{"formula": "rhombohedral Na4CrSe2Br3", "sg": "R-3m, No. 166", "xc": "r2SCAN meta-GGA", "crystal density [g/cm3]": 3.84, "energy above the convex hull of competing phases [meV per atom]": 32, "E_coh [eV/atom]": 3.18}
{"formula": "CuIrS4", "sg": "P21/c", "xc": "r2SCAN meta-GGA", "crystal density [g/cm3]": 6.75, "E_coh [eV/atom]": 4.14, "DOS at the Fermi level [per eV per atom]": 0.20}
{"formula": "monoclinic CdPdF4", "sg": "P21/c, No. 14", "xc": "r2SCAN meta-GGA", "crystal density [g/cm3]": 6.16, "energy above the convex hull of competing phases [meV per atom]": 20, "E_coh [eV/atom]": 3.38}
{"formula": "Pb2TiTcO6", "sg": "Amm2", "xc": "r²SCAN+U", "crystal density [g/cm3]": 8.66, "energy above the convex hull of competing phases [meV per atom]": 6}
{"formula": "monoclinic Ac2CoNpO6", "sg": "P21/c, No. 14", "xc": "r2SCAN meta-GGA", "crystal density [g/cm3]": 9.40, "energy above the convex hull of competing phases [meV per atom]": 131, "E_coh [eV/atom]": 6.39}
{"formula": "tetragonal HgGaBSe4", "sg": "I-4, No. 82", "xc": "r²SCAN+rVV10", "crystal density [g/cm3]": 6.04, "E_coh [eV/atom]": 3.36}
{"formula": "rhombohedral Mg2Cr4SeS7", "sg": "R3m, No. 160", "xc": "r2SCAN meta-GGA", "crystal density [g/cm3]": 3.46, "energy above the convex hull of competing phases [meV per atom]": 4, "E_coh [eV/atom]": 4.12}
{"formula": "tetragonal ZrGeSb", "sg": "P4/nmm, No. 129", "xc": "r2SCAN meta-GGA", "crystal density [g/cm3]": 7.45, "DOS at the Fermi level [per eV per atom]": 0.32}
{"formula": "trigonal In2AlN3", "sg": "P3m1, No. 156", "xc": "GGA-PBEsol", "crystal density [g/cm3]": 6.029, "average nearest-neighbor distance ⟨d_NN⟩ [Å]": 2.015, "unit-cell edge length a [Å]": 3.372, "lattice parameter c [Å]": 8.354, "average In-site bond length (4 nearest neighbors) [Å]": 2.124}
{"formula": "orthorhombic CsRb2BiO4", "sg": "Pmn21, No. 31", "xc": "r2SCAN meta-GGA", "crystal density [g/cm3]": 4.93, "energy above the convex hull of competing phases [meV per atom]": 24, "E_coh [eV/atom]": 3.35}
{"formula": "rhombohedral Y2AsTe", "sg": "R-3m, No. 166", "xc": "r²SCAN+rVV10", "crystal density [g/cm3]": 5.92, "energy above the convex hull of competing phases [meV per atom]": 13, "E_coh [eV/atom]": 5.34, "DOS at the Fermi level [per eV per atom]": 0.38}
{"formula": "GdRh2", "sg": "Fd-3m", "xc": "r2SCAN meta-GGA", "crystal density [g/cm3]": 11.33, "energy above the convex hull of competing phases [meV per atom]": -105, "E_coh [eV/atom]": 5.70, "DOS at the Fermi level [per eV per atom]": 0.48}
{"formula": "orthorhombic K3NbWO7", "sg": "Cmc21, No. 36", "xc": "r²SCAN+rVV10", "crystal density [g/cm3]": 5.00, "energy above the convex hull of competing phases [meV per atom]": 21, "E_coh [eV/atom]": 5.71}
{"formula": "cubic NaTl2MoF6", "sg": "Fm-3m, No. 225", "xc": "r²SCAN+U", "crystal density [g/cm3]": 6.67, "energy above the convex hull of competing phases [meV per atom]": -43, "measured": "density 6.45 g/cm³ (elpasolite, powder)"}
{"formula": "Rb2GeF6", "sg": "P-3m1", "xc": "r2SCAN meta-GGA", "crystal density [g/cm3]": 4.23, "energy above the convex hull of competing phases [meV per atom]": -64, "E_coh [eV/atom]": 4.19}
{"formula": "tetragonal tantalum pentoxide", "sg": "I-4m2, No. 119", "xc": "r2SCAN meta-GGA", "crystal density [g/cm3]": 7.55, "energy above the convex hull of competing phases [meV per atom]": 61, "E_coh [eV/atom]": 7.33, "measured": "Ta2O5 (rhombic): density 8.2 g/cm³, cohesive energy 7.1745 eV per atom (0 K)"}
{"formula": "Ti2Ag", "sg": "I4/mmm", "xc": "r2SCAN meta-GGA", "crystal density [g/cm3]": 6.59, "energy above the convex hull of competing phases [meV per atom]": 22, "E_coh [eV/atom]": 4.10, "DOS at the Fermi level [per eV per atom]": 0.81}
{"formula": "body-centered cubic tantalum", "xc": "GGA-PBEsol", "crystal density [g/cm3]": 17.01, "average nearest-neighbor distance ⟨d_NN⟩ [Å]": 2.842, "unit-cell edge length a [Å]": 3.281, "average Ta-site bond length (8 nearest neighbors) [Å]": 2.842, "measured": "density 16600 kg/m³ (at STP), a = 3.306 Å (cubic, powder)"}
{"formula": "merwinite (tricalcium magnesium disilicate)", "xc": "r2SCAN meta-GGA", "crystal density [g/cm3]": 3.33, "energy above the convex hull of competing phases [meV per atom]": 17, "E_coh [eV/atom]": 6.11, "measured": "density 3.33 g/cm³ (merwinite)"}
{"formula": "CaReF6", "sg": "R-3", "xc": "r2SCAN meta-GGA", "crystal density [g/cm3]": 4.28, "energy above the convex hull of competing phases [meV per atom]": -42, "E_coh [eV/atom]": 4.92}
{"formula": "orthorhombic hafnium diarsenide", "sg": "Pnma, No. 62", "xc": "r2SCAN meta-GGA", "crystal density [g/cm3]": 9.67, "energy above the convex hull of competing phases [meV per atom]": -29, "E_coh [eV/atom]": 4.88, "DOS at the Fermi level [per eV per atom]": 0.09}
{"formula": "cubic NbMnRh6", "sg": "Fm-3m, No. 225", "xc": "GGA-PBE", "crystal density [g/cm3]": 11.12, "energy above the convex hull of competing phases [meV per atom]": 36, "E_coh [eV/atom]": 5.95, "DOS at the Fermi level [per eV per atom]": 1.07}
{"formula": "rhombohedral LiHf2N2Cl2", "sg": "R-3m, No. 166", "xc": "r2SCAN meta-GGA", "crystal density [g/cm3]": 6.93, "E_coh [eV/atom]": 5.63, "DOS at the Fermi level [per eV per atom]": 0.23}
{"formula": "monoclinic IrSeBr", "sg": "C2/m, No. 12", "xc": "r²SCAN+rVV10", "crystal density [g/cm3]": 8.57, "E_coh [eV/atom]": 4.26}